compound  symmetry  method  resistivity times mean free path along worst axis [×10⁻¹⁶ Ω m²]  spin polarisation of current [%]
Mn₆AlGe  P4/mmm, no. 123  r2SCAN  63.4  2